DFT results

At the HSE level, Ga₅YZn in P4/mmm shows an atomic volume of 19.2 Å^3/atom.